When terbium scandium selenide (TbScSe₂) (R3̄m, no. 166) is calculated with r²SCAN (remark: 4f moments left out), the total spin moment is 0.00 μB per formula unit.